First-principles data

HgRhPu (Cmcm, No. 63) was studied in r2SCAN, where its ΔE_hull equals 0.0 meV/atom, its energy of cohesion equals 3.58 eV per atom, its density of states at the Fermi energy equals 1.22 per eV per atom, its unrenormalized Sommerfeld coefficient γ0 equals 8.64 mJ/(mol K²), its ρ equals 13.89 g/cc and its ΔHf (incl. SOC) equals -0.566 eV per atom. AuRhMg4 (C2/m, No. 12) was studied in r2SCAN, where its ΔE_hull equals 37 meV/atom, its energy of cohesion equals 3.05 eV per atom, its density of states at the Fermi energy equals 0.30 per eV per atom, its unrenormalized Sommerfeld coefficient γ0 equals 4.32 mJ/(mol K²), its ρ equals 6.17 g/cc and its ΔHf (incl. SOC) equals -0.437 eV per atom. Within r2SCAN, GaZn4Ca2Ge3 (P-4m2, No. 115) is found to have a ΔE_hull of 2 meV/atom, an energy of cohesion of 2.86 eV per atom, a density of states at the Fermi energy of 0.18 per eV per atom, an unrenormalized Sommerfeld coefficient γ0 of 4.3 mJ/(mol K²) and a ρ of 5.53 g/cc. MgRhCu2 (F-43m) was studied in r2SCAN, where its ΔE_hull equals 90 meV/atom, its energy of cohesion equals 3.88 eV per atom, its density of states at the Fermi energy equals 0.23 per eV per atom, its unrenormalized Sommerfeld coefficient γ0 equals 2.20 mJ/(mol K²) and its ρ equals 7.97 g/cc.